HSE12s run on Li2CdGeSe2Te2 [#42] finished: theoretical band gap = 1.43 eV
HSE06 run on Ta2CrIr [#123] finished: theoretical band gap = 0.00 eV
HSE06 run on Ba2PuO5 [#15] finished: theoretical band gap = 2.70 eV
TM run on Sc2PSe [#123] finished: theoretical band gap = 0.00 eV
HSE06 run on ScPuI4 [P2/m] finished: theoretical band gap = 0.24 eV
CAM-B3LYP run on Rb2InBiBrCl5 [#1] finished: theoretical band gap = 5.65 eV
HSE06 run on BaNi3Ge2 [#194] finished: theoretical band gap = 0.00 eV
HSE06 run on RbInI2 [#166] finished: theoretical band gap = 3.22 eV
r2SCANh run on HfZr2PbO8 [#121] finished: theoretical band gap = 3.42 eV
HSE12s run on Ba6SiGeO2 [I-42m], +3% uniaxial strain along [110] finished: theoretical band gap = 0.20 eV
HSE06 run on ScxBi1−xVO4 (x = 0.5) [#141], random alloy finished: theoretical band gap = 3.89 eV
B3LYP run on C10H10FeN4O10 [P-1], at 4.5 GPa finished: theoretical band gap = 2.32 eV
HSE06 run on Rb2MoCl6 [#166] finished: theoretical band gap = 1.50 eV
HSE06 run on denningite-type CuMnTe4O10 finished: theoretical band gap = 3.33 eV
r²SCAN run on Mg3Zn3S5Se [#1], uniaxial [100] strain of -2.4% finished: theoretical band gap = 3.16 eV
GW (G₀W₀@r2SCAN) run on Rb3AlO3 [#12] finished: theoretical band gap = 5.43 eV
HSE06 run on Cr3As [Pm-3n] finished: theoretical band gap = 0.00 eV
LAK run on TaWMo2S8 [P3m1], +1.5% biaxial strain in the (0001) plane, other dimensions held finished: theoretical band gap = 0.00 eV
HSEsol run on Sc2ZnAl [#123], +3% equibiaxial strain in (110), other strain components zero finished: theoretical band gap = 0.00 eV
HSE06+D3(BJ) run on Si2HCl5 [#14], at p = 0.5 GPa finished: theoretical band gap = 5.96 eV
HSE06 run on Li2CaAg2As2 [#166], (10-11) surface plane, 11.2 Å thick layer finished: theoretical band gap = 0.67 eV
HSE06 run on C14H16Cl2N2O6 [#2] finished: theoretical band gap = 2.48 eV
r2SCAN+U run on V6O7F5 [#1] finished: theoretical band gap = 0.53 eV
r²SCAN run on LiBaLaS3 [#62] finished: theoretical band gap = 2.23 eV